Calculated properties

double perovskite Ca3OsO6 by r²SCAN => conventional cell volume (20 atoms) 255.0 Å³, volume per atom 12.75 Å³
BaCuSbSe3 (No. 11) by MACE-MPA-0 (machine-learned potential) => conventional cell volume (12 atoms) 339.3 Å³
ZnSnO3 (No. 12) by PBE => conventional cell volume 255.1 Å³, number of formula units Z 4
BaPdSn2 (No. 62) by PBEsol => conventional cell volume 415.9 Å³, number of formula units Z 4
WIr (No. 141) by r2SCAN-L => conventional cell volume (Z = 4) 121.9 Å³, volume per atom 15.24 Å³
AgBGe (P63/mmc) by MACE-MPA-0 (machine-learned potential) (remark: doubtful: it relaxed to a cell whose proportions differ from the given one's by over 8%) => conventional cell volume (Z = 2) 91.77 Å³
CoOsP (No. 62) by r²SCAN => conventional cell volume 154.8 Å³, number of formula units Z 4
Ca4Mg4Fe3H22 (No. 215) by r²SCAN => conventional cell volume 292.1 Å³, number of atoms in the cell 33, volume per atom 8.850 Å³
K4CdAs2 (No. 166) by PBEsol => conventional cell volume (hexagonal axes) 780.0 Å³, number of formula units Z 3
dolomite-type SrB2SnO6 by PBE => conventional cell volume (hexagonal axes) 368.7 Å³, number of formula units Z 3
CoF3 (No. 167) by r²SCAN => conventional cell volume (hexagonal axes, Z = 6) 288.2 Å³, volume per atom 12.01 Å³
BiInS (No. 12) by r2SCAN+rVV10 => conventional cell volume 358.8 Å³, number of formula units Z 4, volume per atom 29.90 Å³
BiTeO4 (No. 9) by r2SCAN+rVV10 => conventional cell volume 661.0 Å³, number of formula units Z 8
Ta3C2 (No. 194) by MACE-MPA-0 (machine-learned potential) => conventional cell volume (10 atoms) 132.3 Å³, volume per atom 13.23 Å³
ZnGeAs2 (No. 160) by HSE06 => conventional cell volume (hexagonal axes) 276.3 Å³, number of atoms in the cell 12
Na4Er3YSe8 (No. 166) by r2SCAN+rVV10 => conventional cell volume (hexagonal axes) 1186 Å³, number of formula units Z 3